Calculated properties

| compound | symmetry | method | result |
|---|---|---|---|
| lanthanum gallate | P4/mbm | DFT-r2SCAN | unit-cell volume 117.5 Å³; number of atoms in the cell 10; volume per atom 11.75 Å³ |
| SnY₂MgN₄ | I4̄2m | DFT-PBEsol | unit-cell volume 255.8 Å³; number of atoms in the cell 16; volume per atom 15.99 Å³ |
| Mg₃Si₂GeN₆ | P31m | DFT-PBEsol | unit-cell volume 134.6 Å³; number of formula units Z 1 |
| SnSiGeN4 | Pm | PET-MAD-S 1.6 (machine-learned potential) | unit-cell volume 180.9 Å³; number of formula units Z 2; volume per atom 12.92 Å³ |